First-principles data

According to DFT (PBEsol), La2Y2Ge2O in I4/mmm (constrained to the La2Y2Sn2O lattice) has a computed bandgap of 0.00 eV. According to r2SCAN meta-GGA, SrNb7O9 in P4/mmm has a computed bandgap of 0.00 eV. At the HSE06 hybrid DFT level, a random substitutional alloy of AlAs0.754P0.246 in F-43m shows a computed bandgap of 2.10 eV. According to rVV10, C16Co3CrNO14 in P21/m (at 6 GPa) (remark: doubtful: the cell isn't fully relaxed) has a computed bandgap of 1.47 eV. According to HSE06 hybrid DFT, SrSnO3 in R-3 has a computed bandgap of 4.55 eV. When SrSnO3 (orthorhombic perovskite, Pnma) is measured, the band gap is 4.27 eV (indirect). At the HSE06 hybrid DFT level, Ca2CuHfSe5 in Cmc21 shows a computed bandgap of 0.00 eV. According to HSE06 hybrid DFT, Cd2Si2Sb3P in C2 has a computed bandgap of 1.08 eV. According to HSE06 hybrid DFT, epsilon1-Cu3Ge in Pmmn has a computed bandgap of 0.00 eV. At the DD-r2SCANH level, SnPbGeBr6 in P312 shows a computed bandgap of 3.18 eV. At the HSE06 hybrid DFT level, EuBe2(BO3)2 in Fddd shows a computed bandgap of 3.81 eV. According to HSE06 hybrid DFT, Ag3HfCl7 in Cm has a computed bandgap of 4.02 eV. According to r2SCAN+rVV10, K2PbUS4 in P2/m has a computed bandgap of 0.73 eV.